First-principles data

| compound | symmetry | functional | remark | result |
|---|---|---|---|---|
| SrAgO2 | P4/mmm, No. 123 | r2SCAN | - | field gradient Vzz (Ag) 11.3 ×10²¹ V/m²; field gradient's asymmetry (Ag) 0.00; field gradient Vzz (Sr) -0.51 ×10²¹ V/m²; field gradient's asymmetry (Sr) 0.00; quadrupole coupling size (Sr) 3.74 MHz; highest NQR line (Sr) 0.623 MHz |
| Au5Sn on Ga2AsSb(001) | - | r2SCAN with HSE06 band edges | this method failed its lab check | electron barrier 0.27 eV; hole barrier 0.15 eV |